tetragonal AlSr2BaO4F (space group I4/mcm), F monovacancy (V_F), growth conditions giving the lowest defect formation energy by r2SCAN with HSE06 band edges → formation energy with Fermi level at valence band top (charge +1) -2.90 eV, formation energy with Fermi level at valence band top (charge 0) 0.30 eV, formation energy with Fermi level at valence band top (charge -1) 5.06 eV